Computed values

| Compound | Symmetry | Case | Theory | Remark | Result |
|---|---|---|---|---|---|
| vanadium oxide (V2O5) | #63 | Va_O defect, Wyckoff site 8f, x = 0, y = 0.25, z = 0.57, chemical potentials fixed by the decomposition phases | r2SCAN+rVV10 with HSE06 band edges | further charges may be stable; From another starting structure this defect rearranged the whole cell, so a lower form exists, its energies are upper limits, and its levels may be wrong | energy of defect formation with the Fermi level at the gap centre 1.89 eV |
| barium aluminum germanide (BaAlGe) | #187 | - | WC | - | N(E) within ~0.2 eV of E_F 0.551 states/eV per atom; average v_F 4.501 10⁵ m/s |
| arsenopyrite-type RhSb2 | - | V_Rh defect | r2SCAN with HSE06 band edges | further charges may be stable | ε(0/−) − E_v 0.00 eV; E_c − ε(0/−) 0.11 eV |
| BaSrMgSbP | #36 | absolute temperature 600 K | r2SCAN+rVV10 | - | median phonon group velocity (heat-carrying modes, κ_max direction) 1.7 km s⁻¹; median τ of heat-carrying phonons along the κ_max direction 6.1 ps |